Computed values

Cs$_2$KCoH$_6$ [No. 225] / HSE06 hybrid DFT / volume of the unit cell: 655.5 Å³ / number of formula units Z: 4
PbMgSSe [No. 12] / HSE06 hybrid DFT / unit-cell volume: 463.5 Å³ / number of atoms in the cell: 16